Calculated properties

At the PBEsol level, KRb3Al4As4O2 (P1) shows a mixing energy relative to Rb$_{2}$Al$_{2}$As$_{2}$O and K$_{2}$Al$_{2}$As$_{2}$O in the C2/m structure of 1.565 meV atom⁻¹.